First-principles data

With PET-MAD-S 1.6 (machine-learned potential), we obtain for InAlN2 (R3m) a cell volume V (hexagonal axes, 24 atoms) of 310.5 Å³. Calculations on CaScCu2Sn2 (P-3m1) with MACE-MPA-0 (machine-learned potential) yield a cell volume V of 130.4 Å³ and a number of formula units Z of 1. Calculations on Na2TiCl4 (No. 55) with r²SCAN+U+rVV10 yield a cell volume V of 312.8 Å³ and a number of atoms in the cell of 14. With DFT-PBEsol, we obtain for Ag2HgGeTe4 (No. 121) a cell volume V of 500.1 Å³, a number of formula units Z of 2 and a volume per atom of 31.26 Å³. Calculations on Zr2AlB6 (P6/mmm) with DFT-r2SCAN yield a cell volume V of 87.39 Å³ and a number of atoms in the cell of 9. Calculations on YSbO4 (No. 88) with DFT-r2SCAN yield a cell volume V of 301.7 Å³, a number of atoms in the cell of 24 and a volume per atom of 12.57 Å³. With MACE-MPA-0+D3(BJ) (machine-learned potential), we obtain for ordered Cd0.25Hg0.25Zn0.5Te0.75Se0.25 (No. 8) a cell volume V (16 atoms) of 483.4 Å³ and a volume per atom of 30.22 Å³. With DFT-r2SCAN, we obtain for Zr6Tl2O (Fm-3m) a cell volume V of 729.4 Å³ and a number of atoms in the cell of 36.